Calculations on ScSb(100) on a BaMoO4(001) substrate with r2SCAN+rVV10 (remark: this method failed a lab check: work of separation) yield a work of separation W_sep of 0.972 J/m2.
Calculations on GaSb(110) on a cubic CdSe(110) substrate with r2SCAN+rVV10 yield an ideal work of separation of 1.11 J/m2, a min. cross-interface atomic distance of 2.48 Å and an interface dipole of -0.20 eV.
Calculations on LiF(100) on an AlAs(100) substrate with r2SCAN+rVV10 yield a work of separation W_sep of 0.562 J/m2, a smallest cross-interface atomic separation of 1.86 Å and an interface dipole of -2.69 eV.
With r2SCAN+rVV10, we obtain for Ag(100) on a Bi4Si3O12(100) substrate, lattice match 4 (remark: this method failed a lab check: work of separation) a work of separation W_sep of 0.626 J/m2.
With r2SCAN+rVV10, we obtain for NbSe2(0001) on a TiSe(10-10) substrate a work of separation W_sep of 0.395 J/m2, a smallest cross-interface atomic separation of 2.87 Å and a work function of NbSe2 minus that of TiSe of 1.77 eV.
Calculations on CoAl(110) on a Na2S5(110) substrate with r2SCAN+rVV10 (remark: this method failed a lab check: work of separation) yield a work of separation W_sep of 1.92 J/m2.
With r2SCAN+rVV10, we obtain for BaS(100) on an InP(110) substrate a work of separation W_sep of 0.42 J/m2, a smallest cross-interface atomic separation of 2.59 Å and an interface dipole of -1.54 eV.
Calculations on SrTa2O6(100) on a GaAs(110) substrate with r2SCAN+rVV10 yield a work of separation W_sep of 0.929 J/m2, a smallest cross-interface atomic separation of 2.02 Å and an interface dipole of -1.72 eV.
With r2SCAN+rVV10, we obtain for Ag(100) on an InN(10-10) substrate, lattice match 2 (remark: this method failed a lab check: work of separation) a work of separation W_sep of 1.69 J/m2.
Calculations on In(110) on a monoclinic HfO2(10-1) substrate, lattice match 3 with r2SCAN+rVV10 (remark: this method failed a lab check: work of separation) yield a work of separation W_sep of 0.738 J/m2.
With r2SCAN+rVV10, we obtain for HfN(110) (rock salt type) covered by Nb(110) a work of separation W_sep of 3.80 J/m2, a work of adhesion (limited to the metal's work of cohesion) of 3.80 J/m2, a contact angle θ of 57.7 degrees and a separation between the metal and substrate slabs of 1.99 Å.
Calculations on CuBS2(101) on a BaMoO4(101) substrate with r2SCAN+rVV10 yield a work of separation W_sep of 0.88 J/m2, a smallest cross-interface atomic separation of 1.88 Å and an interface dipole of 1.75 eV.
Calculations on SiO2(101) (P4_12_12) on a rhombohedral Ga2O3(0001) substrate with r2SCAN+rVV10 yield a work of separation W_sep of 2.16 J/m2, a smallest cross-interface atomic separation of 1.62 Å and an interface dipole of 4.04 eV.
Calculations on Zr-terminated SrZrO3(010) (orthorhombic perovskite type) covered by Cu(001) with r2SCAN+rVV10 (remark: this method failed a lab check: a work of adhesion's change between two substrates) yield a work of separation W_sep of 1.25 J/m2, a work of adhesion (limited to the metal's work of cohesion) of 1.25 J/m2 and a contact angle θ of 112 degrees.
With r2SCAN+rVV10, we obtain for Fm-3m MgO(100) on P-4m2 HgCdTe2(001) [zincblende (100)] a work of separation W_sep of 0.30 J/m2, a smallest cross-interface atomic separation of 3.30 Å and an interface dipole of -0.07 eV.
Calculations on Fm-3m Cu(110) on F-43m GaSb(110) with r2SCAN+rVV10 (remark: this method failed a lab check: work of separation) yield a work of separation W_sep of 2.11 J/m2.
With r2SCAN+rVV10, we obtain for AlF3(10−10) (rhombohedral trifluoride type) covered by TiAl(101) (remark: this method failed a lab check: a work of adhesion's change between two substrates) a work of separation W_sep of 1.11 J/m2, a work of adhesion (limited to the metal's work of cohesion) of 1.11 J/m2 and a contact angle θ of 117 degrees.
Calculations on R-3c CaCO3(21-34) on F-43m SiC(110) with r2SCAN+rVV10 yield a work of separation W_sep of 1.11 J/m2, a smallest cross-interface atomic separation of 1.75 Å and an interface dipole of -1.19 eV.
Calculations on TiSi2(001) (Cmcm) on a hexagonal CuAlO2(10-10) substrate with r2SCAN+rVV10 (remark: this method failed a lab check: work of separation) yield a work of separation W_sep of 1.00 J/m2.
Calculations on BaMoO3(110) on a 1T'-MoTe2(001) substrate with r2SCAN+rVV10 yield a work of separation W_sep of 0.436 J/m2, a smallest cross-interface atomic separation of 2.86 Å and a work function of BaMoO3 minus that of MoTe2 of -1.19 eV.
Calculations on Mo2N(001) on an Y5Ge3(10-10) substrate with r2SCAN+rVV10 yield a work of separation W_sep of 2.85 J/m2, a smallest cross-interface atomic separation of 2.38 Å and a work function of Mo2N minus that of Y5Ge3 of -0.49 eV.
With r2SCAN+rVV10, we obtain for Pr2O2Te(101) on a Ge(111) substrate a work of separation W_sep of 0.597 J/m2, a smallest cross-interface atomic separation of 3.19 Å and an interface dipole of -1.72 eV.
With r2SCAN+rVV10, we obtain for SrSn(001) on a PbS(110) substrate (remark: this method failed a lab check: work of separation) a work of separation W_sep of 1.07 J/m2.
Calculations on trigonal GeO2(10-10) on a CdAs2(110) substrate with r2SCAN+rVV10 yield a work of separation W_sep of 1.31 J/m2, a smallest cross-interface atomic separation of 1.79 Å and an interface dipole of 1.98 eV.